crystal, space group, method, total spin moment [μB/formula unit]
hexagonal Cs₂TiGe₃O₉, "P6̄c2, #188", r2SCAN+rVV10, 0.00